Compound  Symmetry  Method  Result
In$_5$Au$_3$Ni$_3$Pd  P3m1, trigonal  LDA  volume of the conventional unit cell (12 atoms) 217.3 Å³
Ca2FeTaO6  P4/mmm  PET-OMat-S (machine-learned potential)  cell volume 125.5 Å³; number of atoms in the cell 10; volume per atom 12.55 Å³
SnSi9  I-4  GFN1-xTB (tight binding)  volume of the unit cell 454.0 Å³; number of formula units Z 2
SnPb$_2$Se$_3$  P$\bar{3}$m1, trigonal  r2SCAN+rVV10  volume of the conventional unit cell (Z = 1) 169.4 Å³
SrGaCmO$_4$  I4mm, tetragonal  r2SCAN  unit-cell volume 180.6 Å³; number of atoms in the cell 14; volume per atom 12.90 Å³
Mo$_3$Ti$_5$  Im$\bar{3}$m, cubic  MACE-MPA-0 (machine-learned potential)  conventional cell volume (Z = 2) 256.2 Å³; volume per atom 16.02 Å³
CrCd$_2$O$_4$  I4/mmm, tetragonal  PBE  unit-cell volume 166.6 Å³; number of formula units Z 2; volume per atom 11.90 Å³
MnGeS$_3$  C222$_1$, orthorhombic  r2SCAN+rVV10  unit-cell volume 450.2 Å³; number of atoms in the cell 20; volume per atom 22.51 Å³
Al4P3As  Amm2  optB88-vdW  unit-cell volume 350.7 Å³; number of formula units Z 2
Pb3SiGe4  Amm2  PET-MAD-S 1.6 (machine-learned potential)  volume of the unit cell (Z = 2) 466.9 Å³
In$_4$Ca  Imma, orthorhombic  r2SCAN  unit cell volume 520.6 Å³; number of formula units Z 4
fluorite-type cobalt disilicide  -  PBE  conventional cell volume 155.0 Å³; number of atoms in the cell 12
AlIn$_2$As$_2$Sb  Cm, monoclinic  HSE06  cell volume V (12 atoms) 340.9 Å³
Al$_6$PdCa  P4/mmm, tetragonal  HISS  unit-cell volume 153.9 Å³; number of atoms in the cell 8
CaGe$_2$Ir$_2$  I4/mmm, tetragonal  MACE-MPA-0 (machine-learned potential)  unit-cell volume 189.6 Å³; number of formula units Z 2; volume per atom 18.96 Å³
Al$_2$Ca$_4$N  I4$_1$/amd, tetragonal  r2SCAN  unit cell volume (28 atoms) 669.0 Å³